Calculated properties

According to PBE+D3(BJ), Sc₃Se₂Te (#164) has a unit cell volume (Z = 2) of 280.3 Å³.